Simulation summary

antifluorite BBe2 by DFT-PBE -> lowest optical phonon at the zone centre (negative if imaginary) 482.5 cm⁻¹, mean linear thermal expansion coefficient at 300 K 8.382 10⁻⁶/K, mean Grüneisen parameter at 300 K 1.125, heat capacity at constant pressure at 300 K 47.25 J/(mol K), entropy at 298.15 K 27.222 J/(mol K)
chalcopyrite-type Sb2SnZn by PET-OMAD-S (machine-learned potential) -> lowest optical phonon at the zone centre (negative if imaginary) 39.92 cm⁻¹, mean linear thermal expansion coefficient at 300 K 3.595 10⁻⁶/K, mean Grüneisen parameter at 300 K 0.367, heat capacity at constant pressure at 300 K 96.44 J/(mol K), entropy at 298.15 K 172.20 J/(mol K)
F6MnPa (space group Fm-3m, no. 225), temperature: 300 by PET-OMat, anharmonic (SCPH), at 300 K (on a structure that the potential relaxed and DFT didn't) -> volume at 300 K by SCPH in a learned potential 20.44 Å³ per atom, vibrational entropy at 300 K by SCPH in a learned potential 252.0 J/(mol K)
Bi2Mg2Sr (space group P-3m1, no. 164) by r2SCAN+rVV10, harmonic, at constant volume -> harmonic heat capacity at 298 K by r2SCAN 119.5 J/(mol K)
PrCd2 (space group P6/mmm) by self-consistent phonons (a learned potential corrected by r2SCAN, on DFT's structure as the potential relaxed it when warm) -> temperature from which it is stable by SCPH in a potential corrected to r2SCAN 0.0 K, static frequency of the softest mode that doubles the cell at 100 K by SCPH in a potential corrected to r2SCAN 23 cm⁻¹, static frequency of the lowest optical mode at Γ at 100 K by SCPH in a potential corrected to r2SCAN 72 cm⁻¹, lowest static frequency in the superlattice at 100 K by SCPH in a potential corrected to r2SCAN 23 cm⁻¹, vibrational entropy at 100 K by SCPH in a potential corrected to r2SCAN 70.2 J/(mol K), vibrational free energy at 100 K by SCPH in a potential corrected to r2SCAN 5.3 meV per atom
Be4Se3S (space group P-43m) by DFT-PBEsol -> mean linear thermal expansion coefficient at 300 K 6.635 10⁻⁶/K, mean Grüneisen parameter at 300 K 0.839, heat capacity at constant pressure at 300 K 155.28 J/(mol K), entropy at 298.15 K 159.92 J/(mol K)
CdDy3Hg2Sn2 (space group Cmcm, no. 63) by PBEsol, quasi-harmonic to first order, at constant pressure, with the electrons' part, if any -> heat capacity at constant pressure at 300 K by PBEsol 204.8 J/(mol K)
NiSi2P3 (space group Imm2) by a learned potential, quasi-harmonic to first order, at constant pressure, on a structure that the potential relaxed and DFT didn't -> heat capacity at constant pressure at 300 K by a learned potential 121.2 J/(mol K)
HO2Rh (space group Pmn21, no. 31) by r2SCAN+rVV10, harmonic -> ratio of the lowest phonon gap's upper edge to its lower (1 if there is no gap) by r2SCAN 1.05, zero-point energy by r2SCAN 129.4 meV per atom, vibrational entropy at 298 K by r2SCAN 42.8 J/(mol K), harmonic heat capacity at 298 K by r2SCAN 53.2 J/(mol K)
GeSi3 (space group R3m, no. 160) by PET-OMAD-S (machine-learned potential) -> entropy at 298.15 K 91.08 J/(mol K)
Ga4Zn (space group P4/mcc, no. 124) by a learned potential, harmonic, on a structure that the potential relaxed and DFT didn't -> ratio of the lowest phonon gap's upper edge to its lower (1 if there is no gap) by a learned potential 1, zero-point energy by a learned potential 18.2 meV per atom, vibrational entropy at 298 K by a learned potential 236.5 J/(mol K)
CsCl-type CsI (space group Pm-3m) by DFT-PBEsol -> mean linear thermal expansion coefficient at 300 K 50.85 10⁻⁶/K, mean Grüneisen parameter at 300 K 2.175, heat capacity at constant pressure at 300 K 54.58 J/(mol K), entropy at 298.15 K 123.00 J/(mol K) [observed: linear thermal expansion coefficient 48.6 10⁻⁶/K (CsCl type), Grüneisen parameter 2.01 (CsCl type, 270 K, thermal expansion), heat capacity 52.8 J/(mol K) (CsCl type), standard entropy 123.1 J/(mol K) (298 K)]
PbGeO3 (space group R-3) by r2SCAN+rVV10, harmonic, at constant volume -> harmonic heat capacity at 298 K by r2SCAN 94.0 J/(mol K)
BaO10Sc2Si3 (space group P21/m, no. 11) by r2SCAN, quasi-harmonic to first order, at constant pressure, with the electrons' part, if any -> heat capacity at constant pressure at 300 K by r2SCAN 272 J/(mol K)
niccolite (AsNi) by DFT-PBEsol -> entropy at 298.15 K 66.64 J/(mol K) [observed: standard entropy 45.38 J/(mol K) (single crystal, 298.15 K)]
full-Heusler GaNi2Zr by PBEsol, harmonic -> ratio of the lowest phonon gap's upper edge to its lower (1 if there is no gap) by PBEsol 1.15, zero-point energy by PBEsol 27.7 meV per atom, vibrational entropy at 298 K by PBEsol 143.6 J/(mol K), harmonic heat capacity at 298 K by PBEsol 95.2 J/(mol K)